Calculated properties

When the (110) surface of Zr2TiAl in Fm-3m (7.2 Å film) is calculated with PBEsol+DMFT, the Sommerfeld coefficient is 36.924 mJ/(mol K²).